[r²SCAN] ZrPd5Zn in P4/mmm, tetragonal: real permittivity ε′ at 633 nm = 23, ε″(633 nm) = 17
[r²SCAN] Mg7Ag in I4/mmm, tetragonal: real permittivity ε′ at 633 nm = -30, ε″(633 nm) = 9.4
[r²SCAN] Cu3SiSeS3 in Cm: real permittivity ε′ at 633 nm = 4.1, ε″(633 nm) = 0.51
[r²SCAN] ScTiGa6 in P4/mmm, tetragonal: real permittivity ε′ at 633 nm = 3.1, ε″(633 nm) = 31
[r²SCAN] Nb5In2 in C2/m, monoclinic: real permittivity ε′ at 633 nm = 0.68, ε″(633 nm) = 25
[r²SCAN] BaCu2Sn2 in I4/mmm, tetragonal: real permittivity ε′ at 633 nm = 2.1, ε″(633 nm) = 16
[r²SCAN] Mg8Rh2Cu in C2/m, monoclinic: real permittivity ε′ at 633 nm = -6.3, ε″(633 nm) = 18
[r²SCAN] CuIr5S8 in F-43m, cubic: real permittivity ε′ at 633 nm = 8.1, ε″(633 nm) = 9.2
[r²SCAN] Mg8NiIr2 in C2/m, monoclinic: real permittivity ε′ at 633 nm = -9.1, ε″(633 nm) = 16
[r²SCAN] HfRhSn in P-62c, hexagonal: real permittivity ε′ at 633 nm = 12, ε″(633 nm) = 23
[r²SCAN] SrRu2Si2 in Fddd, orthorhombic: real permittivity ε′ at 633 nm = 5.1, ε″(633 nm) = 15
[r²SCAN] La6AgAu5 in Immm: real permittivity ε′ at 633 nm = -4.3, ε″(633 nm) = 17
[r²SCAN] La6RuRhPt2 in R3, rhombohedral: real permittivity ε′ at 633 nm = -0.04, ε″(633 nm) = 17
[r²SCAN] Ca2RhIr3Ga4 in P-4m2, tetragonal: real permittivity ε′ at 633 nm = -4.7, ε″(633 nm) = 24
[r²SCAN] Co3AuAl4 in P4/mmm, tetragonal: real permittivity ε′ at 633 nm = 5.5, ε″(633 nm) = 10
[r2SCAN+rVV10] C8H4CuN4NiS4 in P4_2/mmc, tetragonal: real permittivity ε′ at 633 nm = 2.9, ε″(633 nm) = 1.2
[r²SCAN] TiVTc2 in Fm-3m: real permittivity ε′ at 633 nm = 1.5, ε″(633 nm) = 29
[r²SCAN] LaRhPdAu in Pmmm, orthorhombic: real permittivity ε′ at 633 nm = 15, ε″(633 nm) = 24
[r²SCAN] rutile PtO2 in P4_2/mnm, tetragonal: real permittivity ε′ at 633 nm = 10, ε″(633 nm) = 1.1
[r²SCAN] ThPd6Pb in P4/mmm: real permittivity ε′ at 633 nm = 7.2, ε″(633 nm) = 24
[r²SCAN] Zr3Zn5 in Amm2, orthorhombic: real permittivity ε′ at 633 nm = -1.3, ε″(633 nm) = 23
[r²SCAN] Pd5GaTe in P4/mmm, tetragonal: real permittivity ε′ at 633 nm = -13, ε″(633 nm) = 26
[r²SCAN] Ba4Ag3Ga in Pmm2, orthorhombic: real permittivity ε′ at 633 nm = -5.5, ε″(633 nm) = 8.6
[r²SCAN] YMg2Ni in Cmcm, orthorhombic: real permittivity ε′ at 633 nm = -5.4, ε″(633 nm) = 22
[r²SCAN] CaCoPN in P4/nmm, tetragonal: real permittivity ε′ at 633 nm = 7.7, ε″(633 nm) = 3.8
[r²SCAN] Ni8GeP2 in Immm, orthorhombic: real permittivity ε′ at 633 nm = -6.6, ε″(633 nm) = 17
[r²SCAN] SrPtIn4 in Pmma, orthorhombic: real permittivity ε′ at 633 nm = -11, ε″(633 nm) = 30
[r²SCAN] MgGa4Al in P6/mmm, hexagonal: real permittivity ε′ at 633 nm = -49, ε″(633 nm) = 16
[r²SCAN] Ni2Cu7Zn3 in I4/mmm, tetragonal: real permittivity ε′ at 633 nm = -13, ε″(633 nm) = 13
[r²SCAN] Ba2Ni3Si5 in Ibam, orthorhombic: real permittivity ε′ at 633 nm = 3.8, ε″(633 nm) = 14
[r²SCAN] ZrGa in I4_1/amd, tetragonal: real permittivity ε′ at 633 nm = 2.1, ε″(633 nm) = 13
[r²SCAN] Tb3Ag3Ga8 in Immm, orthorhombic: real permittivity ε′ at 633 nm = 1.1, ε″(633 nm) = 34